{"formula": "LiNbO3", "sg": "P21/c", "xc": "PET-MAD-S 1.6 (machine-learned potential)", "cell volume (40 atoms) [Å³]": 478.1}
{"formula": "HfBeGe", "sg": "P63/mmc", "xc": "r2SCAN", "unit cell volume (Z = 2) [Å³]": 87.72}
{"formula": "tetragonal MgCdNi4O8", "sg": "I-4m2, tetragonal", "xc": "PET-OMat-S (machine-learned potential)", "volume of the conventional unit cell [Å³]": 305.3, "number of formula units Z": 2}
{"formula": "Nb2CAs MAX phase", "sg": "P63/mmc, hexagonal", "xc": "PBE", "unit cell volume (Z = 2) [Å³]": 115.2, "volume per atom [Å³]": 14.39}
{"formula": "triclinic C12H10Cl2N6O8", "sg": "P-1, triclinic", "xc": "r²SCAN+rVV10", "cell volume V (38 atoms) [Å³]": 392.9}
{"formula": "tetragonal PbZn4Se5", "sg": "I4/mmm, tetragonal", "xc": "MACE-MPA-0 (machine-learned potential)", "unit cell volume (20 atoms) [Å³]": 436.0, "volume per atom [Å³]": 21.80}
{"formula": "orthorhombic TiO2 (titanium(IV) oxide)", "sg": "Pbca, orthorhombic", "xc": "r2SCAN", "volume of the conventional unit cell [Å³]": 451.2, "number of formula units Z": 16, "volume per atom [Å³]": 9.400}
{"formula": "beta-cobalt metal", "xc": "LDA", "cell volume V [Å³]": 40.40, "number of atoms in the cell": 4}